Simulation summary

| Compound | Symmetry | Theory | ΔE to next VB (same spin) [eV] |
|---|---|---|---|
| zinc-blende cobalt(II) oxide | - | r²SCAN+U | 0.00 |
| mercury neptunium bromide HgNp₂Br₆ | P3̄1m | r²SCAN+rVV10 | 0.00 |